First-principles data

Cu2SiSe3 [Cc] was studied in HSE06 with independent particles, where its electronic dielectric constant ε_∞ (HSE06, IPA) equals 7.73 and its HSE06 absorption coefficient at 248 nm equals 75.81 per μm.